formula, space group, functional, remark, formation energy [eV/atom]
Mg6 Ni6 Y1, Immm, r²SCAN, -, -0.13
Rh1 Zn1 Zr4, I422, r²SCAN, -, -0.39
Ti5Si2O, C2/m, r²SCAN, -, -1.21
ordered Mg0.25Zn0.75Se, P-43m, rVV10, doubtful: it includes the strain energy of another functional's geometry, -0.81
Mn2 O6 Sr1 Y1, Pmn2_1, r²SCAN+U, -, -2.78
Co1 Hf3 Sb2 Zr3, P-62m, BLYP, doubtful: it includes the strain energy of another functional's geometry, -0.47
Ca2AlNbO6, Fm-3m, vdW-DF2, -, -3.36
ordered In0.25Ga0.75P0.5As0.5, R3m, HSE, -, -0.41
WMoC, P21/c, r²SCAN, -, -0.08
BaLaPd2As2, P-3m1, r²SCAN, -, -1.26
WPd2, I4/mmm, RPA@r²SCAN, -, 0.07
Ag2PS3 (silver hexathiohypodiphosphate), P2_12_12_1, r²SCAN, -, -0.27